{"formula": "La6IrO12", "sg": "R-3", "case": "at 600 K", "xc": "r2SCAN", "size of cubic forces relative to harmonic forces in per cent for classical thermal motion": 21, "percentage of the inverse lifetime of heat-carrying phonons due to four-phonon collisions": 9, "percentage of lattice thermal conductivity from wave-like tunnelling": 24}
{"formula": "triclinic C6H15ClN2S", "sg": "P-1", "xc": "HSE06", "theoretical VBM–CBM gap [eV]": 4.5}
{"formula": "La2Pd4GaAl", "sg": "P-3m1", "xc": "r2SCAN", "L*": 71, "a* coordinate in CIELAB color space": 6, "CIELAB yellow-blue coordinate b*": 6, "C*ab": 8}
{"formula": "orthorhombic KHg2SO3Cl3", "sg": "Cmc21", "xc": "r2SCAN+rVV10", "m*_DOS,h [mₑ]": 8.3, "effective valence band density of states (300 K) [cm⁻³]": 6e+20, "energy separation ΔE to the next valence band [eV]": 0.00}
{"formula": "Mn2Au(001) on WSe2(0001)", "xc": "r2SCAN+rVV10", "shortest interatomic distance across the interface [Å]": 2.67, "interface dipole potential [eV]": 0.41}
{"formula": "tetragonal In2AuZr", "sg": "P4/mmm", "xc": "r2SCAN", "NN Au–In separation [Å]": 3.06, "NN Zr–In separation [Å]": 3.06}
{"formula": "ZrAl8C7", "sg": "R-3m", "case": "(10-14) surface, ending in half a plane of Al over C", "xc": "r2SCAN", "surface energy per unit area [J/m2]": 1.7}
{"formula": "monoclinic Fe4Mn8Y", "sg": "Cm", "xc": "r2SCAN", "density ρ [g/cm^3]": 6.72, "formation energy with respect to competing phases [meV per atom]": 66, "cohesion energy [eV/atom]": 3.71, "total density of states (TDOS) at EF [per eV per atom]": 0.72}
{"formula": "monoclinic Ti2ZrCaO7", "sg": "C2", "xc": "r2SCAN shifted to the HSE06 gap", "refractive index along the b axis at 589 nm": 1.98, "RI at 589 nm (close to the ab-plane normal)": 1.99, "refractive index at 589 nm in a direction 5° from the a axis": 2.02}
{"formula": "amorphous Ge15In13Se72", "xc": "r2SCAN+rVV10", "remark": "a learned potential made the glass", "mean Born effective charge of germanium [e]": 2.48, "mean Born effective charge of indium [e]": 2.84, "mean Born effective charge of selenium [e]": -1.03}
{"formula": "Zr3Rh2Pd", "sg": "Cmmm", "xc": "r2SCAN", "imaginary part of the interband dielectric function at 0.5 eV": 82, "imaginary part of the interband dielectric function at 0.75 eV": 36, "imaginary part of the interband dielectric function at 1 eV": 25, "imaginary part of the interband dielectric function at 1.25 eV": 20, "imaginary part of the interband dielectric function at 1.5 eV": 14, "imaginary part of the interband dielectric function at 2 eV": 9.5}
{"formula": "monoclinic ordered In0.25Al0.75P0.5Sb0.5", "sg": "Cm", "case": "+1% (001) biaxial strain", "xc": "r2SCAN", "lowest optical phonon frequency at Γ (imaginary shown as negative) [cm-1]": 57.51}